Simulation summary

CdHgSTe (P3m1) / PET-OMat-S (machine-learned potential) / unit cell volume: 126.2 Å³ / number of formula units Z: 1
Si3GeO8 (#9) / PBEsol / volume of the unit cell (48 atoms): 577.7 Å³ / volume per atom: 12.04 Å³